Formula, Symmetry, Theory, Result
Co7Ir, Fm-3m, r2SCAN, Ir-site Vzz 0.00 ×10²¹ V/m²
orthorhombic SrSeO4 (strontium selenate), Cmcm, r2SCAN, Sr-site Vzz 2.54 ×10²¹ V/m²; asymmetry parameter η of the Sr EFG tensor 0.79; Sr NQCC (absolute value) 18.7 MHz; highest ν_NQR(Sr) 2.96 MHz; Se-site Vzz 0.68 ×10²¹ V/m²; asymmetry parameter η of the Se EFG tensor 0.76
Ti3Bi, Pm-3n, r2SCAN, Ti-site Vzz -2.03 ×10²¹ V/m²; asymmetry parameter η of the Ti EFG tensor 0.00; Ti NQCC (absolute value) 12.1 MHz; highest ν_NQR(Ti) 2.60 MHz; Bi-site Vzz 0.00 ×10²¹ V/m²
monoclinic Ag2Au3, C2/m, r2SCAN, Ag-site Vzz -2.27 ×10²¹ V/m²; asymmetry parameter η of the Ag EFG tensor 0.97
VPtSi, Pnma, r2SCAN, V-site Vzz -1.68 ×10²¹ V/m²; asymmetry parameter η of the V EFG tensor 0.73; V NQCC (absolute value) 2.11 MHz; highest ν_NQR(V) 0.427 MHz; Si-site Vzz 1.63 ×10²¹ V/m²; asymmetry parameter η of the Si EFG tensor 0.29
tetragonal Y5Ru2Au, I4/mcm, r2SCAN, Ru-site Vzz -6.66 ×10²¹ V/m²; asymmetry parameter η of the Ru EFG tensor 0.22; Ru NQCC (absolute value) 74.0 MHz; highest ν_NQR(Ru) 22.0 MHz
Pr2Zn5Sn, Cmcm, r2SCAN, Sn-site Vzz -5.96 ×10²¹ V/m²; asymmetry parameter η of the Sn EFG tensor 0.35
hexagonal ScIrZn, P-62m, r2SCAN, Sc-site Vzz -2.23 ×10²¹ V/m²; asymmetry parameter η of the Sc EFG tensor 0.96; Sc NQCC (absolute value) 11.9 MHz; highest ν_NQR(Sc) 2.29 MHz; Zn-site Vzz 5.56 ×10²¹ V/m²; asymmetry parameter η of the Zn EFG tensor 0.76